Computed values

With r2SCAN + SOC, we obtain for holes in C8H8Cl2N4Zn in Ccce, No. 68 a Seebeck coefficient at 600 K (doping 1e+18 per cm³) of 732 μV/K, a Seebeck coefficient at 600 K (doping 1e+19 per cm³) of 533 μV/K, a Seebeck coefficient at 600 K (doping 1e+20 per cm³) of 336 μV/K and a Seebeck coefficient at 600 K (doping 1e+21 per cm³) of 145 μV/K.

With r2SCAN + SOC, we obtain for holes in normal spinel Mg2TiO4 a Seebeck coefficient at 600 K (doping 1e+18 per cm³) of 889 μV/K, a Seebeck coefficient at 600 K (doping 1e+19 per cm³) of 690 μV/K, a Seebeck coefficient at 600 K (doping 1e+20 per cm³) of 492 μV/K and a Seebeck coefficient at 600 K (doping 1e+21 per cm³) of 295 μV/K.